First-principles data

Within hybrid DFT (HSE06), ordered Cd₀.₇₅Zn₀.₂₅Se [R3m, #160] (external pressure of 1 GPa) is found to have a lowest optical phonon at the zone centre (negative if imaginary) of 29.40 cm⁻¹. ZrTiAu [I4mm, #107] was studied in PET-OMat-S (machine-learned potential), where its lowest optical phonon at the zone centre (negative if imaginary) equals 104.7 cm⁻¹. CaHfN₂ [I4₁/amd, #141] was studied in DFT (PBEsol), where its lowest optical phonon at the zone centre (negative if imaginary) equals -188.5 cm⁻¹. Ta₂NbWRu₂ [Cmmm, #65] was studied in MACE-MPA-0 (machine-learned potential), where its lowest optical phonon at the zone centre (negative if imaginary) equals 92.48 cm⁻¹. Within PET-OMat-S (machine-learned potential), TiNi₃Al₂ [P4/mmm, #123] is found to have a lowest optical phonon at the zone centre (negative if imaginary) of 117.7 cm⁻¹. L12 Ni3Fe [Pm-3m] (+1.2% biaxial strain in the (001) plane) was studied in hybrid DFT (HSE06), where its lowest optical phonon at the zone centre (negative if imaginary) equals 202.6 cm⁻¹. NbAsS [Immm, #71] was studied in DFT (PBEsol), where its lowest optical phonon at the zone centre (negative if imaginary) equals -48.06 cm⁻¹. ReB₂ [R3̄m, #166] (ε_biax = +1.6% in the (101̄0) plane) was studied in DFT (PBEsol), where its lowest optical phonon at the zone centre (negative if imaginary) equals 73.68 cm⁻¹. Al5AsSb4 [R3m] (+0.75% shear strain between [0001] and [11-20]) was studied in DFT (PBEsol), where its lowest optical phonon at the zone centre (negative if imaginary) equals 37.14 cm⁻¹. OsO₄ [I4̄2m, #121] was studied in PET-OMat-S+D3(BJ) (machine-learned potential), where its lowest optical phonon at the zone centre (negative if imaginary) equals 92.05 cm⁻¹. Within MACE-MPA-0 (machine-learned potential), Ti₄AuC₂S [P6̄m2, #187] is found to have a lowest optical phonon at the zone centre (negative if imaginary) of 63.36 cm⁻¹. CsCdGaCl₆ [P312, #149] was studied in MACE-MPA-0+D3(BJ) (machine-learned potential), where its lowest optical phonon at the zone centre (negative if imaginary) equals 48.15 cm⁻¹. Within DFT (PBEsol), W₅Mo₄ [I4/mmm, #139] (external pressure of 2.5 GPa) is found to have a lowest optical phonon at the zone centre (negative if imaginary) of 120.7 cm⁻¹. LaRuRhPt₃ [Imma, #74] was studied in SevenNet-l3i5 (machine-learned potential), where its lowest optical phonon at the zone centre (negative if imaginary) equals 41.27 cm⁻¹. Within DFT (r2SCAN), AgCuIn₂Se₄ [I4̄, #82] (+1.5% [001]/[100] shear strain) is found to have a lowest optical phonon at the zone centre (negative if imaginary) of 38.52 cm⁻¹. PtSBr₂ [P2₁/m, #11] (ε_biax = +2% in the (100) plane) was studied in rVV10, where its lowest optical phonon at the zone centre (negative if imaginary) equals 37.64 cm⁻¹.